First-principles data

| Crystal | Space group | Theory | Remark | Result |
|---|---|---|---|---|
| BaPbSn2O6 | R3 | DFT-HSE06 | - | cell volume V (hexagonal axes) 414.9 Å³; number of atoms in the cell 30 |
| BaZr4N6 | P2/c | DFT-r2SCAN | - | cell volume V 342.8 Å³; number of formula units Z 2; volume per atom 15.58 Å³ |
| EuNi4P2 | P42/mnm | PBE+U | - | cell volume V (14 atoms) 188.4 Å³ |
| In3Ga2Sb3Te3 | Pmm2 | DFT-r2SCAN | - | cell volume V (11 atoms) 377.6 Å³ |
| Tl3TeO3F3 | R3 | SevenNet-0 (machine-learned potential) | doubtful: it relaxed to a cell whose proportions differ from the given one's by over 8% | cell volume V (hexagonal axes, 30 atoms) 594.2 Å³ |
| HgZn3S4 | R3m | PET-OMat-S (machine-learned potential) | - | cell volume V (hexagonal axes, 24 atoms) 522.0 Å³; volume per atom 21.75 Å³ |
| Mg2CdZnTe4 | R3m | DFT-HSE06 | - | cell volume V (hexagonal axes) 790.9 Å³; number of formula units Z 3 |
| GeSc2Se2Te2 | I-4m2 | PET-OMAD-S (machine-learned potential) | - | cell volume V (Z = 2) 357.7 Å³ |
| K2Sc2SnS6 | P-31m | DFT-PBE | - | cell volume V 282.8 Å³; number of formula units Z 1 |
| Bi2MgTe4 | R-3m | DFT-r2SCAN | - | cell volume V (hexagonal axes, Z = 3) 708.8 Å³ |
| La3RhZn2 | P4/mmm | r2SCAN+D3(BJ) | - | cell volume V (6 atoms) 148.2 Å³ |
| TlCuBiCl6 | C2 | DFT-r2SCAN | - | cell volume V 550.8 Å³; number of atoms in the cell 18; volume per atom 30.60 Å³ |